Q: What does PET-OMAD-S (machine-learned potential) give for ZrNbCu₂Si₄ (space group P4mm)?
A: The lowest optical phonon at the zone centre (negative if imaginary) is 136.1 cm⁻¹.